{"formula": "AlGa2NAs2", "sg": "I-4m2, #119", "xc": "r2SCAN", "electron effective mass [m_e]": 0.07}
{"formula": "C", "sg": "Fd-3m", "xc": "optB88-vdW", "remark": "without LO-TO splitting", "highest zone-center phonon [cm-1]": 1286, "lab value": "highest zone-centre phonon 1332 cm⁻¹ (diamond, single crystal, T2g, Raman)"}
{"formula": "Ti2SF", "sg": "P-6m2", "xc": "PBE", "bulk modulus [GPa]": 102}
{"formula": "Cu2BaS2", "sg": "I4/mmm, #139", "xc": "r2SCAN", "electronic permittivity by r2SCAN": 8.45}
{"formula": "Na3LiTe2", "sg": "Pn-3m", "xc": "PBEsol", "calculated band gap [eV]": 2.18}
{"formula": "Cs2OsO4F2", "sg": "Imm2", "xc": "r2SCAN+rVV10", "density [g/cm³]": 5.16, "energy above competing phases [meV/atom]": -62, "cohesive energy [eV/atom]": 4.52}
{"formula": "Cu2GaSe2I", "sg": "Cmc21", "xc": "r2SCAN+rVV10", "shear modulus [GPa]": 24.7, "Young's modulus [GPa]": 65.5}
{"formula": "NbTi2Sc2C2N3", "sg": "R-3m, #166", "xc": "PBEsol with the coupling to phonons", "Sommerfeld coefficient γ [mJ/(mol K²)]": 8.88}
{"formula": "gamma-TaNO (100)", "case": "12.4 Å thick film", "xc": "MACE-MPA-0 (machine-learned potential)", "surface energy [J/m2]": 0.99}
{"formula": "Ba2PCl", "sg": "R-3m, #166", "xc": "r2SCAN", "calculated band gap [eV]": 1.45}
{"formula": "NaRbGe2I6", "sg": "R3, #146", "xc": "r2SCAN", "density [g/cm³]": 3.95, "energy above competing phases [meV/atom]": 34, "cohesive energy [eV/atom]": 2.51}
{"formula": "tetragonal BiOCl", "sg": "P4/nmm", "xc": "r2SCAN", "electronic permittivity by r2SCAN": 5.42}
{"formula": "WSeTe", "sg": "P-6m2", "case": "+1.5% biaxial strain in the (0001) plane, other dimensions held", "xc": "rev-vdW-DF2", "hole mass (harmonic mean over directions) [m_e]": 0.620, "energy relative to the unstrained cell [meV/atom]": 6.122, "mean in-plane stress, positive in tension [GPa]": 2.702}
{"formula": "Ca–O in Al16Ga18In2N36", "xc": "HSE06 with charge correction, and PBE+U band edges corrected to HSE06", "level above the valence edge [eV]": 0.5598, "luminescence energy [eV]": 2.88}
{"formula": "LaBi3O4Cl4", "sg": "Amm2", "xc": "HSE06", "calculated band gap [eV]": 3.63}
{"formula": "VO(PO4)", "sg": "P4/n", "xc": "r2SCAN+rVV10", "density [g/cm³]": 3.51, "energy above competing phases [meV/atom]": -89, "cohesive energy [eV/atom]": 5.72}